| crystal | space group | functional | remark | result |
|---|---|---|---|---|
| monoclinic TaNbAs2SbP | No. 8 | PBEsol | - | cell volume 441.3 Å³; number of formula units Z 4 |
| CuPt-ordered InGaSb2 | - | LDA | - | unit cell volume (hexagonal axes) 369.2 Å³; number of formula units Z 3 |
| cubic Sr2LaFeO6 | No. 225 | vdW-DF2 | not the ground state | unit cell volume (40 atoms) 607.1 Å³ |
| hexagonal LiSrAs | No. 194 | r2SCAN | - | volume of the conventional unit cell (6 atoms) 142.4 Å³; volume per atom 23.73 Å³ |
| monoclinic HfPtS4 | No. 10 | r2SCAN+D3(BJ) | - | unit-cell volume (6 atoms) 122.9 Å³ |
| α-ZrSi | - | MACE-MPA-0 (a learned potential that was trained on PBE), at its own relaxed structure and not DFT's | - | unit cell volume (Z = 4) 140.9 Å³ |
| Cs2Cu2CrTe4 | C2/m | r2SCAN+rVV10 | - | unit cell volume (Z = 2) 534.8 Å³ |
| monoclinic IrPtGe2 | No. 11 | r2SCAN | - | volume of the unit cell (Z = 2) 127.7 Å³ |
| orthorhombic SrLaAgTe3 | No. 62 | r2SCAN+rVV10 | - | unit cell volume 760.1 Å³; number of formula units Z 4 |
| Hf4CN2 | I-4m2 | r2SCAN | - | cell volume V 189.8 Å³; number of atoms in the cell 14 |
| Pd6Zn2B | Fm-3m | r2SCAN | - | cell volume V 505.4 Å³; number of formula units Z 4; volume per atom 14.04 Å³ |
| zinc-blende GaAs | No. 216 | PBE | - | volume of the unit cell (Z = 4) 189.8 Å³ |